Calculated properties

With PBEsol, we obtain for Mg₆Pd₈BiAs (P2/m, No. 10) a cell volume of 257.8 Å³, a number of formula units Z of 1 and a volume per atom of 16.11 Å³.
Calculations on Nb2BS (P63/mmc) with r2SCAN yield a cell volume (8 atoms) of 113.7 Å³ and a volume per atom of 14.21 Å³.
Calculations on Ba₂SiSe₃F₂ (Pnma, No. 62) with r2SCAN yield a unit cell volume of 781.8 Å³ and a number of formula units Z of 4.
With SevenNet-l3i5 (machine-learned potential), we obtain for VFe₂Al (Fm3̄m, No. 225) a volume of the conventional unit cell (Z = 4) of 185.9 Å³.
Calculations on Sc₃AlGa₄O₁₂ (R3, No. 146) with PBEsol yield a unit cell volume (hexagonal axes, 60 atoms) of 615.6 Å³ and a volume per atom of 10.26 Å³.
Calculations on In3AlGaSbAs4 (Cm) with MACE-MPA-0+D3(BJ) (machine-learned potential) yield a cell volume V of 543.6 Å³ and a number of formula units Z of 2.
With PBEsol, we obtain for YAu₄Hg₂ (I4/mmm, No. 139) a unit-cell volume of 279.6 Å³ and a number of formula units Z of 2.
With r2SCAN+U+rVV10, we obtain for Sr2PbMnCl8 (P2/m) a cell volume V of 349.1 Å³ and a number of formula units Z of 1.